Computed values

Calculations on AgAu8Zn6 (No. 148) with r2SCAN yield a R(450 nm) of 71 %, a R(550 nm) of 79 %, a R(633 nm) of 80 % and a R(650 nm) of 81 %. Calculations on Li3Ti4Ir4CuSi4 (No. 215) (temperature: 900, bands: hse06, carriers: holes, doping: 19) with phonons at Γ and the response to a field (r²SCAN) yield an ε_static as supplied to AMSET of 34.0 and an effective polar-optical-phonon (POP) energy of 28 meV. With r²SCAN+rVV10, we obtain for AuGeTe (No. 14) an imaginary part of the interband dielectric function at 3 eV of 19 and an imaginary part of the interband dielectric function at 5 eV of 6.4. With r²SCAN+U, we obtain for Li2CePuCl8 (No. 10) a minimum Li–Cl interatomic distance of 2.61 angstrom, a minimum Pu–Cl interatomic distance of 2.68 angstrom and a minimum Ce–Cl interatomic distance of 2.71 angstrom. With r2SCAN, we obtain for Ti3GaC2 (No. 194) a N_3d(EF) of Ti in states/(eV·Ti atom) of 0.46, a N_4s(EF) of Ga in states/(eV·Ga atom) of 0.025, a N_4p(EF) of Ga in states/(eV·Ga atom) of 0.16 and a N_2p(EF) of C in states/(eV·C atom) of 0.034. Calculations on Sc3InY2N6 (No. 156) with PBEsol yield a softest optical mode frequency at q = 0 (negative if unstable) of 80.68 cm^-1. With rev-vdW-DF2, we obtain for InGeTe3 (No. 162) a bulk elastic modulus of 25 GPa. Calculations on AuPdNiGa (No. 47) with OFR2 yield a DOS within ~0.2 eV of EF of 0.363 states/eV per atom and a mean carrier speed at the Fermi energy of 2.451 10⁵ m/s.